First-principles data

compound & space group & system & method & result \\
\hline
alpha-Cu2P2O7 & C2/c & - & r2SCAN & average Cu Bader charge 1.33 e; average P Bader charge 3.89 e; average O Bader charge -1.49 e \\
ferroelectric LiNbO3 & R3c & Ca substituting for Li, 1 in 8 & PBEsol & energy of substitution -0.94 eV \\